First-principles data

K<sub>3</sub>Ce<sub>3</sub>SnSe<sub>8</sub> in R-3m, Sn-119 Mossbauer data / r2SCAN+rVV10 / isomer shift against CaSnO3 or SnO2 (Sn) 2.06 mm/s / quadrupole splitting (Sn) 0.13 mm/s / field gradient Vzz (Sn) -1.53 ×10²¹ V/m² / field gradient's asymmetry (Sn) 0.00
Cs<sub>4</sub>Mn<sub>3</sub>SnBr<sub>12</sub> in Im-3m, Sn-119 Mossbauer data / r2SCAN+rVV10 / isomer shift against CaSnO3 or SnO2 (Sn) 4.15 mm/s / quadrupole splitting (Sn) 0.00 mm/s
ZrNiSn in P6<sub>3</sub>mc, Sn-119 Mossbauer data / r²SCAN / isomer shift against CaSnO3 or SnO2 (Sn) 1.52 mm/s / quadrupole splitting (Sn) -0.64 mm/s / field gradient Vzz (Sn) 7.78 ×10²¹ V/m² / field gradient's asymmetry (Sn) 0.00
In<sub>10</sub>SnS<sub>14</sub> in Pm, Sn-119 Mossbauer data / r²SCAN / isomer shift against CaSnO3 or SnO2 (Sn) 3.67 mm/s / quadrupole splitting (Sn) 0.52 mm/s / field gradient Vzz (Sn) -6.06 ×10²¹ V/m² / field gradient's asymmetry (Sn) 0.52
ThCd2Sn in P4/mmm, 119Sn Mössbauer spectrum / r²SCAN / isomer shift against CaSnO3 or SnO2 (Sn) 2.18 mm/s / quadrupole splitting (Sn) -2.35 mm/s / field gradient Vzz (Sn) 28.3 ×10²¹ V/m² / field gradient's asymmetry (Sn) 0.00
BaRhIn<sub>3</sub>Sn in Pmma, Sn-119 Mossbauer data / r²SCAN / isomer shift against CaSnO3 or SnO2 (Sn) 2.09 mm/s / quadrupole splitting (Sn) -0.60 mm/s / field gradient Vzz (Sn) 7.22 ×10²¹ V/m² / field gradient's asymmetry (Sn) 0.19
NpSnBr<sub>6</sub> in P-31c, Sn-119 Mossbauer data / r²SCAN / isomer shift against CaSnO3 or SnO2 (Sn) 4.15 mm/s / quadrupole splitting (Sn) 0.01 mm/s / field gradient Vzz (Sn) -0.091 ×10²¹ V/m² / field gradient's asymmetry (Sn) 0.00
SrAgAuSn2 in I-4m2, 119Sn Mössbauer spectrum / r²SCAN / isomer shift against CaSnO3 or SnO2 (Sn) 1.93 mm/s / quadrupole splitting (Sn) -0.64 mm/s / field gradient Vzz (Sn) 7.29 ×10²¹ V/m² / field gradient's asymmetry (Sn) 0.58